Simulation summary

| Compound | Space group | Case | Theory | Longest Tl bond length in the first coordination shell [Å] | out-of-plane strain ε<sub>⊥</sub> for the (010) orientation [%] |
|---|---|---|---|---|---|
| orthorhombic TlLiNa<sub>2</sub>I<sub>4</sub> | Cmmm | +1% biaxial strain in the (010) plane | DFT (r2SCAN) | 3.481 | -0.579 |